| Compound | Space group | Method | Remark | Result |
|---|---|---|---|---|
| monoclinic (NH4)2Cu3(PO3F)4 | P21/c, No. 14 | r2SCAN+U+rVV10 | - | unit cell volume (66 atoms) 658.7 Å³; volume per atom 9.980 Å³ |
| rhombohedral KLaS2 | R-3m, No. 166 | GGA-PBEsol | - | unit cell volume (hexagonal axes) 338.2 Å³; number of formula units Z 3 |
| cubic YLuCl6 | Fm-3m, No. 225 | PET-MAD-S 1.6 (machine-learned potential) | - | cell volume V (Z = 4) 1141 Å³ |
| trigonal CdZnSeTe | P3m1, No. 156 | rSCAN | - | volume of the conventional unit cell (4 atoms) 115.2 Å³ |
| trigonal Fe3Co4Ge2 | P-3m1, No. 164 | r²SCAN | - | volume of the unit cell (9 atoms) 104.4 Å³ |
| tetragonal Li2CuAl4Si2 | I4/mmm, No. 139 | r²SCAN | - | unit cell volume (Z = 2) 305.5 Å³ |
| hexagonal Pb3Si3N8 | P-6, No. 174 | SevenNet-l3i5 (machine-learned potential) | - | unit cell volume (Z = 1) 200.5 Å³ |
| tetragonal Pb2ZrTiN4 | P4mm, No. 99 | PET-MAD-S 1.6 (machine-learned potential) | - | volume of the unit cell 122.4 Å³; number of formula units Z 1; volume per atom 15.30 Å³ |
| γ-TiCu | - | GGA-PBE | - | conventional cell volume 57.69 Å³; number of formula units Z 2 |
| trigonal AlCu2GaO4 | P-3m1, No. 164 | MACE-MPA-0 (machine-learned potential) | - | cell volume V 86.90 Å³; number of atoms in the cell 8; volume per atom 10.86 Å³ |
| trigonal Ti3S3SeTe2 | P31m, No. 157 | r2SCAN+D3(BJ)-ATM | - | unit cell volume 204.0 Å³; number of atoms in the cell 9 |
| rhombohedral Zr3P2SeI | R3m, No. 160 | r2SCAN+D4 | - | cell volume V (hexagonal axes) 478.2 Å³; number of atoms in the cell 21; volume per atom 22.77 Å³ |
| luzonite-type InGa3As4 | - | PET-OMAD-S (machine-learned potential) | - | unit cell volume 192.6 Å³; number of atoms in the cell 8 |
| orthorhombic Al2SiO5 | Cmcm, No. 63 | SevenNet-l3i5 (machine-learned potential) | - | cell volume (Z = 4) 303.5 Å³; volume per atom 9.483 Å³ |
| Zr6Ti4AgPd | I4/mmm | r2SCAN+rVV10 | - | volume of the conventional unit cell (Z = 2) 473.5 Å³ |
| rhombohedral AlGeP | R3m, No. 160 | SevenNet-0 (machine-learned potential) | - | unit cell volume (hexagonal axes) 386.1 Å³; number of atoms in the cell 18 |
| trigonal PbBi4Te7 | P-3m1, No. 164 | optB86b-vdW | - | unit cell volume 415.2 Å³; number of atoms in the cell 12 |
| rhombohedral MgZrN2 | R-3m, No. 166 | r²SCAN | - | unit-cell volume (hexagonal axes, Z = 3) 137.3 Å³; volume per atom 11.44 Å³ |
| rhombohedral MnCrTi2O6 | R3, No. 146 | GGA-PBEsol | not the ground state | volume of the unit cell (hexagonal axes) 302.3 Å³; number of atoms in the cell 30; volume per atom 10.08 Å³ |
| cubic ScPdCuIn | F-43m, No. 216 | r²SCAN | - | conventional cell volume 270.1 Å³; number of atoms in the cell 16 |
| Rb2Zn3Sn2S8 | C222 | r²SCAN | - | unit cell volume (30 atoms) 726.6 Å³; volume per atom 24.22 Å³ |
| trigonal Cu2Pd3Te4 | P-3m1, No. 164 | r2SCAN+rVV10 | - | conventional cell volume (72 atoms) 1459 Å³ |
| Ca16La7BeSb8O48 | P1 | r2SCANh | - | unit cell volume (80 atoms) 1098 Å³ |
| HfZrRu3N5 | Imm2 | PET-OMat-S (machine-learned potential) | - | unit-cell volume (20 atoms) 216.2 Å³ |
| monoclinic In4GaBP3As3 | Cm, No. 8 | DFT-LDA | - | unit cell volume (24 atoms) 541.1 Å³ |
| Sr2PbO3 | Immm | SevenNet-0 (machine-learned potential) | - | unit cell volume 220.7 Å³; number of atoms in the cell 12 |
| tetragonal Ba2Cd2Sb2O | I4/mmm, No. 139 | SevenNet-l3i5 (machine-learned potential) | - | cell volume (14 atoms) 416.1 Å³ |
| monoclinic Sr5La3Ga2V6O24 | Cm, No. 8 | GGA-PBEsol | - | unit cell volume (Z = 2) 907.2 Å³ |
| monoclinic VSn2O6 | C2/m, No. 12 | r²SCAN | - | unit-cell volume 212.2 Å³; number of formula units Z 2 |
| SrLaTiO4 | Fmm2 | r2SCAN+U | - | volume of the conventional unit cell (28 atoms) 391.4 Å³ |
| monoclinic YCoW2O8 | P2, No. 3 | r2SCAN+U | - | unit cell volume 285.6 Å³; number of formula units Z 2 |
| hexagonal ZnSnS2 | P-6m2, No. 187 | rev-vdW-DF2 | - | cell volume V (8 atoms) 220.8 Å³ |